First-principles data

| Compound | Symmetry | Theory | Result |
|---|---|---|---|
| BPH$_6$ | Pmn2$_1$ | r²SCAN+rVV10 | cell volume V 163.4 Å³; number of formula units Z 2; volume per atom 10.21 Å³ |
| Ni$_8$Bi$_2$P | Immm | PBEsol | cell volume (22 atoms) 290.9 Å³ |
| RbF | R3m | HSE06 | volume of the unit cell (hexagonal axes, 12 atoms) 275.6 Å³ |
| AuAg$_6$In$_2$ | C2/m | LDA | volume of the conventional unit cell 308.9 Å³; number of formula units Z 2 |
| zinc telluride | P6$_3$/mmc | r2SCAN | unit cell volume (4 atoms) 94.79 Å³ |
| LuGaZrSn4O13 | C2/m | HSE06 | cell volume (Z = 4) 1021 Å³ |
| Pb$_2$Bi$_2$U$_2$O$_{11}$ | Pm | r2SCAN | unit-cell volume (17 atoms) 261.6 Å³ |
| BeAg2SiO4 | No. 82 | MACE-MPA-0 (machine-learned potential) | unit cell volume 183.9 Å³; number of atoms in the cell 16 |
| Sr$_2$BiSbO$_4$BrCl | Pm | MACE-MPA-0 (machine-learned potential) | conventional cell volume (Z = 1) 227.3 Å³ |
| PtRuNi2Al4 | Amm2 | MACE-MPA-0 (machine-learned potential) | conventional cell volume (16 atoms) 209.5 Å³; volume per atom 13.09 Å³ |
| LiTiO$_3$ | P4mm | r2SCAN | unit cell volume 57.76 Å³; number of formula units Z 1; volume per atom 11.55 Å³ |
| Ag2Cu2TiS4 | I-42m | PBEsol | cell volume 342.4 Å³; number of atoms in the cell 18; volume per atom 19.02 Å³ |
| RhPdCuAl | F-43m | r²SCAN+D3(BJ) | unit cell volume (16 atoms) 207.7 Å³; volume per atom 12.98 Å³ |
| MgBeZn2Se4 | Aem2 | HSE06 | volume of the conventional unit cell 709.0 Å³; number of formula units Z 4 |
| NdIrInAl$_4$ | P4/mmm | PBEsol | unit-cell volume 133.5 Å³; number of formula units Z 1; volume per atom 19.08 Å³ |
| Ge$_3$Si$_2$C | Cm | PET-OMAD-S (machine-learned potential) | unit cell volume (24 atoms) 452.4 Å³ |